DFT results

monoclinic Cl8HfNa2Pb (space group P2/m, monoclinic); HSE06; calculated least direct gap: 3.61 eV; calculated band gap with spin-orbit coupling: 3.36 eV; calculated least direct gap with spin-orbit coupling: 3.38 eV